DFT results

| Formula | Symmetry | Case | Theory | Result |
|---|---|---|---|---|
| Hf$_3$ScSb$_2$ | P-4m2, tetragonal | - | GAM | formation energy per atom -0.24 eV per atom |
| LiNO3 (lithium nitrate) | R-3c | - | optB86b-vdW | computed energy band gap 3.07 eV |
| CaAg$_3$Ga$_2$ | Cmmm, orthorhombic | +2% biaxial strain in the (001) plane | r2SCAN-L | volume 20.3 Å3/atom |
| Al$_2$ZrO$_5$ | Cmcm, orthorhombic | - | r²SCAN | density 4.193 g/cm³; average distance from each atom to its closest neighbor 1.883 Å; unit-cell parameter a 3.633 Å; unit cell dimension b 9.535 Å; lattice constant c 10.30 Å; mean distance d$_{avg}$ of the 6 nearest atoms from the Zr site 2.098 Å |